* C22H12F8N6NiO2 (P-1, no. 2): HSE06 calculated lowest direct bandgap 2.88 eV, calculated band-gap energy (incl. SOC) 2.85 eV
* RbInCr2O8 (C2/m): HSE06 calculated lowest direct bandgap 4.09 eV, calculated band-gap energy (incl. SOC) 3.93 eV
* WSe6ICl6 (P-1), S substituting for Se (site 3 of 3), 1 in 12: SOGGA (remark: doubtful: it includes the strain energy of another functional's geometry) energy of substitution 0.0 eV
* La2NS (R-3m, no. 166): r²SCAN number of 3p electrons per sulfur atom in filled states 4.5, S 3p-band center vs. EF (occupied states) -4.21 eV
* Ba2GdCl7 (P21/c, no. 14), (010) face, terminated by Cl over Gd, from the bulk band edges: HSE06 surface EA 2.2 eV
* Tm2Os3Ga10 (P4/mbm, no. 127): r²SCAN NN Os–Ga separation 2.61 angstrom, closest Ga–Ga contact distance 2.62 angstrom, NN Tm–Ga separation 2.90 angstrom
* wadeite (K2ZrSi3O9), Zr antisite on the Si site: r2SCAN with HSE06 band edges (remark: further charges may be stable) unpaired electron count at charge 0 0.00, unpaired electron count at charge -1 1, unpaired electron count at charge -2 0.00, unpaired electron count at charge -3 1
* hexagonal lanthanum oxide (P-3m1, no. 164), defect pair of a F-on-O substitution and a La vacancy: HSE06 (remark: the host may rearrange around F_O–v_La(0); F_O–v_La can rearrange into a lower defect; a level of F_O(0) may be missing; the host may rearrange around v_La(0)) Eb (neutral defects, energy cost of separating the pair) 4.35 eV
* Ge2Sb2Se5 (P-3m1, no. 164), T/K = 300: r2SCAN+rVV10 phonon frequency at 50% of cumulative κ_lat (grain size 100 nm) 56 cm^-1, phonon frequency at 90% of cumulative κ_lat (grain size 100 nm) 98 cm^-1
* ScAgGa2 (P4/mmm, no. 123): MACE-MPA-0 (machine-learned potential) C44 45.64 GPa, Voigt-Reuss-Hill Poisson ratio ν_VRH 0.294, longitudinal wave velocity of the polycrystalline aggregate 4.330 km s⁻¹, polycrystalline shear wave velocity 2.339 km s⁻¹, elastic Debye temperature θD 296.4 K
* cubic strontium chloride, electron transport: r2SCAN+SOC Seebeck coefficient at 600 K and a carrier concentration of 1e+18 cm⁻³ -651 uV/K, Seebeck coefficient at 600 K and a carrier concentration of 1e+19 cm⁻³ -453 uV/K, Seebeck coefficient at 600 K and a carrier concentration of 1e+20 cm⁻³ -260 uV/K, Seebeck coefficient at 600 K and a carrier concentration of 1e+21 cm⁻³ -96 uV/K
* 4H-SiC channel with an a-Si0.6B0.4O1.8 dielectric: r²SCAN (remark: a learned potential made the glass) density of the dielectric 1.946 g/cm^3, optical dielectric constant of the insulator 2.038
* Pt2AgAu (P2/m, no. 10): PET-MAD-S 1.6 (machine-learned potential) wavenumber of the lowest-lying optical phonon at the Brillouin zone centre (negative if imaginary) 63.66 cm^-1
* Ba2SrCdTe4 (P2/m, no. 10): HSE06 average volume per atom 38 A^3/atom
* Ni2GaGe3 (C2221, no. 20): r²SCAN crystallographic density Dx 7.73 g/cm^3, formation energy with respect to competing phases 52 meV atom⁻¹, atomization energy per atom 4.15 eV/atom, density of states at the Fermi level 0.23 per eV per atom
* Zr6RuBr15 (Im-3m, no. 229): r2SCAN+rVV10 EFG tensor eigenvalue Vzz for Zr -4.25 ×10²¹ V/m², Zr quadrupolar asymmetry parameter ηQ 0.00, magnitude of e²qQ/h at the Zr site 18.1 MHz, frequency of the uppermost Zr NQR line 5.42 MHz, EFG tensor eigenvalue Vzz for Ru 0.00 ×10²¹ V/m²